Simulation summary

formula  symmetry  theory  result
monoclinic Y4PdTeSe2  P2/m  r2SCAN+rVV10  interband contribution to ε_2 at 3 eV 5.1; interband contribution to ε_2 at 5 eV 7.8
trigonal HfMnSb2  P-3m1  r²SCAN  interband contribution to ε_2 at 0.5 eV 14; interband contribution to ε_2 at 0.75 eV 16; interband contribution to ε_2 at 1 eV 19; interband contribution to ε_2 at 1.25 eV 17; interband contribution to ε_2 at 1.5 eV 15; interband contribution to ε_2 at 2 eV 14
HfNi2P2  P-3m1  r²SCAN  interband contribution to ε_2 at 3 eV 13; interband contribution to ε_2 at 5 eV 9.9
orthorhombic HfPt2Cu  Pmmn  r²SCAN  interband contribution to ε_2 at 3 eV 16; interband contribution to ε_2 at 5 eV 11
monoclinic La3Ru2Ga4  C2/m  r²SCAN  interband contribution to ε_2 at 0.5 eV 71; interband contribution to ε_2 at 0.75 eV 48; interband contribution to ε_2 at 1 eV 37; interband contribution to ε_2 at 1.25 eV 28; interband contribution to ε_2 at 1.5 eV 24; interband contribution to ε_2 at 2 eV 19
monoclinic Sr2LaIn2Sb4  C2/m  r2SCAN+rVV10  interband contribution to ε_2 at 0.5 eV 9.5; interband contribution to ε_2 at 0.75 eV 15; interband contribution to ε_2 at 1 eV 13; interband contribution to ε_2 at 1.25 eV 13; interband contribution to ε_2 at 1.5 eV 11; interband contribution to ε_2 at 2 eV 13
ThAsS  P4/nmm  r²SCAN  interband contribution to ε_2 at 0.5 eV 17; interband contribution to ε_2 at 0.75 eV 4.2; interband contribution to ε_2 at 1 eV 4.3; interband contribution to ε_2 at 1.25 eV 7.0; interband contribution to ε_2 at 1.5 eV 6.2; interband contribution to ε_2 at 2 eV 4.8
tetragonal Ag2Au5Zn  I4/mmm  r²SCAN  interband contribution to ε_2 at 3 eV 7.4; interband contribution to ε_2 at 5 eV 4.3
tetragonal FeCoNi6  P4/mmm  r²SCAN  interband contribution to ε_2 at 3 eV 13; interband contribution to ε_2 at 5 eV 4.4
hexagonal close-packed sodium  -  r²SCAN  interband contribution to ε_2 at 0.5 eV 0.31; interband contribution to ε_2 at 0.75 eV 0.43; interband contribution to ε_2 at 1 eV 0.34; interband contribution to ε_2 at 1.25 eV 0.23; interband contribution to ε_2 at 1.5 eV 0.14; interband contribution to ε_2 at 2 eV 0.09
orthorhombic NbSnSb  Fmmm  r²SCAN  interband contribution to ε_2 at 3 eV 23; interband contribution to ε_2 at 5 eV 13
orthorhombic HfZr2NiRh2In3  Amm2  r²SCAN  interband contribution to ε_2 at 3 eV 17; interband contribution to ε_2 at 5 eV 10
tetragonal VGa3  I4/mmm  r²SCAN  interband contribution to ε_2 at 3 eV 24; interband contribution to ε_2 at 5 eV 20
orthorhombic Sr3MgGa  Cmcm  r²SCAN  interband contribution to ε_2 at 3 eV 4.1; interband contribution to ε_2 at 5 eV 2.1
Ba2MgIn3Sn4  P-4m2  r²SCAN  interband contribution to ε_2 at 0.5 eV 29; interband contribution to ε_2 at 0.75 eV 24; interband contribution to ε_2 at 1 eV 19; interband contribution to ε_2 at 1.25 eV 16; interband contribution to ε_2 at 1.5 eV 19; interband contribution to ε_2 at 2 eV 26
orthorhombic La2PdPtSi4  Amm2  r²SCAN  interband contribution to ε_2 at 3 eV 11; interband contribution to ε_2 at 5 eV 7.8